| formula | symmetry | method | elastic stiffness C44 [GPa] | elastic stiffness C55 [GPa] | elastic stiffness C66 [GPa] | elastic stiffness C14 [GPa] | elastic stiffness C15 [GPa] | elastic stiffness C16 [GPa] |
|---|---|---|---|---|---|---|---|---|
| triclinic Ag2ZnNiF6 | P-1, triclinic | r2SCAN+U | 28.2 | 28.3 | 31.7 | -3.3 | 6.7 | 8.1 |